Computed values

| Formula | Symmetry | Functional | Result |
|---|---|---|---|
| RbAg2Br6 (rubidium silver bromide) | C2/m | r2SCAN+rVV10 | unscreened plasma energy of the conduction electrons 1.91 eV; minimum Drude plasma frequency over polarization directions 0.04 eV; lowest bulk plasmon energy 2.11 eV; interband threshold energy E_ib 1.03 eV; width of the transparent region above the plasmon frequency 2.09 eV; solar absorptivity of the opaque material 76 % |
| OsICl6 | C2/m | r2SCAN+rVV10 | average on-site plus induced spin moment μ_s per Os 3 μB |